First-principles data

At the r2SCAN level, Cs2LiNd(BO3)2 in Pbcm (at 300 K) shows a frequency below which heat is carried (50%) of 38 cm-1 and a frequency below which heat is carried (90%) of 245 cm-1.
According to r2SCAN+rVV10, monoclinic PdNi₅Se₁₂ in C2/m has a resistivity times mean free path along worst axis of 31.1 ×10⁻¹⁶ Ω m².
At the r2SCAN+U level, trigonal PuRhMgO₆ in P3̄1c shows an electrons per atom (filled shells, O 2p) of 4.7 and a band centre from the valence band top (filled shells, O 2p) of -3.49 eV.
At the PET-OMAD-S (machine-learned potential) level, orthorhombic MoTi₄Si₃ in Cmmm shows a lowest optical phonon at the zone centre (negative if imaginary) of 90.91 cm⁻¹.